Calculated properties

Within r2SCAN, Ca<sub>2</sub>Au<sub>8</sub>Zn<sub>3</sub>Ga (C222) is found to have a plasma energy of 4.92 eV, a root mean square (RMS) electron velocity on the Fermi surface of 7.20 ×10⁵ m/s, a ρλ of 16.6 ×10⁻¹⁶ Ω m², a smallest intraband plasma frequency of 4.71 eV, a maximum plasma energy ħω_p of 5.29 eV and a figure of merit ρλ along the optimal transport axis of 14.6 ×10⁻¹⁶ Ω m². BaCaB<sub>2</sub>O<sub>5</sub> (P2<sub>1</sub>/c) was studied in r2SCAN, where its volume equals 14 Å³/atom. TmMg (110) (Pm-3m)/NiPS<sub>3</sub> (001) (C2/m) was studied in r²SCAN+rVV10 (remark: this method failed a lab check: work of separation), where its interfacial work of separation equals 2.07 J m-2. V<sub>4</sub>ZnCuC<sub>2</sub> (P-6m2) was studied in PET-MAD-S 1.6 (machine-learned potential), where its volume equals 11 Å³/atom. HfFeAs (P-62m) was studied in PBEsol (remark: not the ground state), where its D(E) averaged from about 0.2 eV below to about 0.2 eV above E<sub>F</sub> equals 0.565 states/eV per atom, its degree of spin polarisation around E<sub>F</sub> equals -25.45 %, its G<sub>VRH</sub> equals 66.71 GPa, its Young's modulus E in the Hill approximation equals 177.1 GPa, its elastic stiffness coefficient c<sub>11</sub> equals 216.4 GPa and its elastic stiffness coefficient c<sub>12</sub> equals 108.3 GPa. Within r²SCAN+rVV10, C<sub>10</sub>H<sub>8</sub>B<sub>2</sub>N<sub>4</sub>F<sub>4</sub> (C2/m) is found to have a formation energy of -0.6 eV/atom. cubic CdTe was studied in r²SCAN+rVV10, where its elastic shear modulus equals 14 GPa and its Young's modulus E equals 37 GPa. Measurements on it find a shear modulus of 14.2 GPa and a Young's modulus of 36.5 GPa. Within HSE06, Ba6Ge14Si9TeO54 (P3) is found to have a calculated E<sub>g</sub>^SOC of 3.54 eV. WMo<sub>3</sub>Se<sub>2</sub>S<sub>6</sub> (P-6m2) was studied in r²SCAN+rVV10, where its bulk modulus B<sub>0</sub> equals 57 GPa. Within r2SCAN, CdHg<sub>3</sub>STe<sub>3</sub> (Amm2) (+0.8% biaxial strain in the (001) plane) is found to have a lowest zone-center optical phonon frequency (negative if imaginary) of 13.57 cm⁻¹. A native O interstitial in scheelite-type BaMoO<sub>4</sub> (I4<sub>1</sub>/a) (in the growth that favours it most) was studied in r²SCAN with HSE06 band edges, where its formation energy in the +4 charge state with the Fermi level at the valence band maximum equals -0.09 eV, its formation energy in the +3 charge state with the Fermi level at the valence band maximum equals -0.13 eV, its formation energy in the +2 charge state with the Fermi level at the valence band maximum equals 0.48 eV, its formation energy in the +1 charge state with the Fermi level at the valence band maximum equals 1.21 eV, its formation energy in the 0 charge state with the Fermi level at the valence band maximum equals 2.29 eV and its formation energy in the -1 charge state with the Fermi level at the valence band maximum equals 5.50 eV. Within r2SCAN, La<sub>4</sub>Ru<sub>2</sub>Pd (Fdd2) is found to have an elastic shear modulus of 18.2 GPa, a Young's modulus E of 48.5 GPa, a Poisson's ratio ν of 0.34, a calculated density of 7.73 g cm⁻³, a bulk modulus of 49.0 GPa and an A<sub>U</sub> of 0.66. CuGaGe<sub>2</sub>P<sub>4</sub> (P-42m) was studied in r²SCAN+rVV10, where its bulk modulus B<sub>0</sub> equals 93 GPa. ordered Rb<sub>1.5</sub>K<sub>0.5</sub>O (C2/m) was studied in HSE06, where its calculated direct band gap equals 3.02 eV and its calculated E<sub>g</sub>^SOC equals 2.86 eV. Sr<sub>2</sub>YPt<sub>4</sub>Zn<sub>3</sub> (P-4m2) was studied in r2SCAN, where its Sr-site V<sub>zz</sub> equals 1.09 ×10²¹ V/m², its EFG asymmetry parameter η at the Sr site equals 0.03, its absolute value of the nuclear quadrupole coupling constant of strontium equals 8.07 MHz, its highest ν<sub>NQR</sub>(Sr) equals 1.35 MHz, its Y-site V<sub>zz</sub> equals 4.98 ×10²¹ V/m² and its EFG asymmetry parameter η at the Y site equals 0.00. CrH<sub>2</sub>P<sub>3</sub>O<sub>10</sub>·2H<sub>2</sub>O (P2/c) was studied in r²SCAN+U+rVV10, where its opposite-spin valence band edge below the VBM equals 1.14 eV and its spin splitting between the conduction band edges equals 0.70 eV. Within r2SCAN, Mg<sub>5</sub>Au (Cmmm) is found to have a calculated E<sub>g</sub>^SOC of 0.00 eV. Within r2SCAN, Sc<sub>2</sub>Mn<sub>3</sub>Ni (P6<sub>3</sub>/mmc) is found to have an average volume of scandium atoms by Bader partitioning of 11.8 Å^3, an average volume of manganese atoms by Bader partitioning of 17.5 Å^3 and an average volume of nickel atoms by Bader partitioning of 18.9 Å^3. K<sub>2</sub>Co(NO<sub>2</sub>)<sub>2</sub>Cl<sub>2</sub> (P-1) was studied in r²SCAN+U, where its average volume of potassium atoms by Bader partitioning equals 20.5 Å^3, its average volume of cobalt atoms by Bader partitioning equals 9.9 Å^3, its average volume of nitrogen atoms by Bader partitioning equals 8.8 Å^3, its average volume of chlorine atoms by Bader partitioning equals 32.5 Å^3 and its average volume of oxygen atoms by Bader partitioning equals 15.3 Å^3. BaCa<sub>2</sub>CoF<sub>8</sub> (P2/m) was studied in r²SCAN+U, where its 5p orbital population per Ba atom (occupied states) equals 5.9, its normalized first moment of the occupied Ba 5p projected density of states about the VBM equals -9.68 eV, its 3d orbital population per Co atom (occupied states) equals 7.1, its normalized first moment of the occupied Co 3d projected density of states about the VBM equals -2.03 eV, its 2p orbital population per F atom (occupied states) equals 5.8 and its normalized first moment of the occupied F 2p projected density of states about the VBM equals -2.84 eV. An In monovacancy in Li<sub>4</sub>InAsO<sub>6</sub> (C2) was studied in r²SCAN with HSE06 band edges (remark: further charges may be stable), where its (2+/+) charge transition level above the VBM equals 1.14 eV, its (2+/+) charge transition level below the CBM equals 3.75 eV, its (2-/3-) charge transition level above the VBM equals 2.52 eV and its (2-/3-) charge transition level below the CBM equals 2.38 eV. Within PBEsol, NiGe4 (P3121) (+1% biaxial strain in the (0001) plane) is found to have a calculated energy band gap of 0.0 eV. Within r²SCAN+rVV10, Ag<sub>4</sub>ZnS<sub>3</sub> (P2<sub>1</sub>) is found to have a volume of 19 Å³/atom. Ruddlesden-Popper Ba<sub>2</sub>ZrS<sub>4</sub> was studied in r²SCAN + spin-orbit coupling, where its SOC-induced valence-band spin splitting equals 0.00 meV, its valence-band spin-splitting constant equals 0.00 eV Å, its SOC-induced conduction-band spin splitting equals 0.00 meV and its conduction-band spin-splitting coefficient α equals 0.00 eV Å. Within r2SCAN, SrPtIn<sub>2</sub> (Cmcm) is found to have a F<sub>vib</sub>(50 K) of 18 meV atom⁻¹, a F<sub>vib</sub>(100 K) of 11 meV atom⁻¹, a F<sub>vib</sub>(200 K) of -18 meV atom⁻¹, a F<sub>vib</sub>(298 K) of -59 meV atom⁻¹, a F<sub>vib</sub>(600 K) of -229 meV atom⁻¹ and a F<sub>vib</sub>(1000 K) of -514 meV atom⁻¹. Within Boltzmann equation in the hybrid HSE06, SrSnIr2O6 (C2/m) (temperature: 300) is found to have an average κ<sub>L</sub> at room temperature (HSE06, BTE) of 12.21 W/(m K), a κ<sub>L</sub> along the lowest-κ<sub>L</sub> direction (HSE06, 300 K) of 2.82 W/(m K), a κ<sub>L</sub>,max/κ<sub>L</sub>,min (HSE06, 300 K) of 6.4, a mean phonon Γ/ω (HSE06, 300 K) of 0.9 % and a relative coherence contribution to the lattice thermal conductivity at room temperature (BTE, HSE06) of 2.33 %. Within r2SCAN, Mg<sub>2</sub>TiIr<sub>2</sub> (Cmmm) is found to have a Mg-site V<sub>zz</sub> of 1.01 ×10²¹ V/m², an EFG asymmetry parameter η at the Mg site of 0.56, an absolute value of the nuclear quadrupole coupling constant of magnesium of 4.88 MHz, a highest ν<sub>NQR</sub>(Mg) of 1.39 MHz, a Ti-site V<sub>zz</sub> of 0.47 ×10²¹ V/m² and an EFG asymmetry parameter η at the Ti site of 0.51. FePt<sub>2</sub>Cu (I4/mmm) was studied in r2SCAN, where its d ln μ/d ln V of the magnetic moment μ equals 0.30 and its bulk modulus equals 220 GPa. Pt7GaGe2 (I4/mmm) was studied in r2SCAN, where its colour parameter L* equals 82, its CIE a* equals -2, its CIELAB b* equals 2 and its metric chroma C*<sub>ab</sub> equals 3. Sr<sub>2</sub>CaAu<sub>2</sub> (P4/mbm) was studied in r2SCAN, where its imaginary dielectric function ε<sub>2</sub> (interband only) at 3 eV equals 1.9 and its imaginary dielectric function ε<sub>2</sub> (interband only) at 5 eV equals 3.7. Fe<sub>4</sub>Co<sub>8</sub>GaSi<sub>3</sub> (R-3m) was studied in r2SCAN, where its elastic shear modulus equals 120 GPa, its Young's modulus E equals 306 GPa, its Poisson's ratio ν equals 0.28, its calculated density equals 7.96 g cm⁻³, its bulk modulus equals 228 GPa and its A<sub>U</sub> equals 0.60. Fe<sub>5</sub>Rh (P4/mmm) was studied in r2SCAN, where its Fe–Fe nearest-neighbor distance equals 2.49 Å and its first-neighbor distance r(Fe–Rh) equals 2.57 Å.